Calculated properties

| formula | space group | method | result |
|---|---|---|---|
| Sc5Pt4Ga | P4/mmm | MS-B86bl | cell volume V 181.2 Å³; number of formula units Z 1 |
| RaTe₂O₅ | P2₁2₁2₁, #19 | DFT-r2SCAN | volume of the conventional unit cell (Z = 4) 601.9 Å³ |
| Mg₂Pb₂SSe₃ | P3m1, #156 | DFT-HSE06 | unit-cell volume 252.2 Å³; number of formula units Z 1 |
| Ag₂PbZnS₄ | I4̄, #82 | r²SCAN+rVV10 | unit-cell volume 373.3 Å³; number of atoms in the cell 16 |
| TlInClBr | P4mm, #99 | DFT-PBEsol | unit cell volume 111.8 Å³; number of formula units Z 1 |
| In₂GaAlN₄ | Cm, #8 | DFT (LDA) | unit cell volume (16 atoms) 204.2 Å³ |
| wurtzite indium phosphide | - | DFT (LDA) | conventional cell volume 98.27 Å³; number of atoms in the cell 4 |
| MoNi₃Zn₂ | P4/mmm, #123 | DFT-r2SCAN | volume of the unit cell (6 atoms) 72.03 Å³; volume per atom 12.01 Å³ |